First-principles data

Calculations on negative charge carriers (e⁻) in zirconium disulfide (P6_3mc, no. 186) with r2SCAN + spin-orbit coupling (remark: The undoped crystal's own electrons and holes change the coefficient by 10 μV/K or more up to 10¹⁸ per cm³ at 900 K, and the second set's often at heavier doping and lower temperature too. Those values hang on the gap, and on giving electrons and holes the same relaxation time. r2SCAN usually makes a gap too narrow. HSE06 gives these bands a gap of 1.77 eV) yield a S (300 K, doping 1e+18 cm⁻³) of -674 μV/K, a S (300 K, doping 1e+19 cm⁻³) of -476 μV/K, a S (300 K, doping 1e+20 cm⁻³) of -281 μV/K and a S (300 K, doping 1e+21 cm⁻³) of -102 μV/K.